First-principles data

formula & symmetry & method & cell volume V (12 atoms) [Å³] \\
\hline
GeSiSe4 & I-4 & r2SCAN+rVV10 & 315.6 \\